{"compound": "Ac2Rh3Zn", "space_group": "R-3m", "method": "r²SCAN", "unit cell volume (hexagonal axes) [Å³]": 364.1, "number of formula units Z": 3}
{"compound": "BaVO2(SeO3)F", "space_group": "Pbca", "method": "r²SCAN", "unit cell volume [Å³]": 1117, "number of formula units Z": 8, "volume per atom [Å³]": 15.52}
{"compound": "Pt2Se3", "space_group": "Pmmn", "method": "optB86b-vdW", "unit cell volume (Z = 2) [Å³]": 234.6}
{"compound": "K2CaNI", "space_group": "P4/mmm", "method": "optB86b-vdW", "remark": "doubtful", "unit cell volume (Z = 1) [Å³]": 148.9}
{"compound": "InN", "space_group": "F-43m", "method": "PBE+D3(BJ)", "unit cell volume (Z = 4) [Å³]": 127.8, "volume per atom [Å³]": 15.97}
{"compound": "IrPt3GeSi3", "space_group": "Pm", "method": "SevenNet-0 (machine-learned potential)", "unit cell volume [Å³]": 124.6, "number of atoms in the cell": 8}
{"compound": "YCr2Si2", "space_group": "I4/mmm", "method": "PET-OMat-S (machine-learned potential)", "unit cell volume (10 atoms) [Å³]": 161.0}
{"compound": "Rb2PdPb6", "space_group": "P-62m", "method": "r2SCAN+rVV10", "unit cell volume [Å³]": 322.4, "number of atoms in the cell": 9, "volume per atom [Å³]": 35.82}
{"compound": "RbH3ClF3", "space_group": "R3", "method": "r²SCAN", "unit cell volume (hexagonal axes, Z = 3) [Å³]": 455.3}
{"compound": "Mn2ZnAl2P4", "space_group": "P3m1", "method": "r2SCAN+rVV10", "unit cell volume (9 atoms) [Å³]": 171.3}
{"compound": "Cu3ZnF8", "space_group": "Cmmm", "method": "GGA-PBEsol", "unit cell volume [Å³]": 271.4, "number of atoms in the cell": 24}
{"compound": "KSrSnBiO6", "space_group": "F-43m", "method": "MACE-MPA-0 (machine-learned potential)", "unit cell volume [Å³]": 586.4, "number of formula units Z": 4}